First-principles data

Cu5Au5Sn2 (P2) | HSEsol | computed band-gap energy: 0.0 eV
C32H30N2O8 (P1) | r2SCAN+rVV10 | mean atomic volume: 9 Å³/atom
Fe3Pd5 (P4/mmm) | DFT (r2SCAN) (remark: metallic, and in good metals electrons carry most of the heat) | K/μ: 2.73 | compressional wave velocity: 5.06 km/s | transverse elastic wave velocity vt: 2.51 km/s | average sound velocity: 2.82 km/s | T_Debye: 348 K | amorphous limit of the lattice thermal conductivity: 0.96 W m-1 K-1
TlPt2Se3 (P-3m1), at 600 K | DFT (r2SCAN) | lattice thermal conductivity (κl) along [100]: 1.9 W m-1 K-1 | lattice thermal conductivity along [010]: 1.9 W m-1 K-1 | lattice part of the thermal conductivity along c: 0.21 W m-1 K-1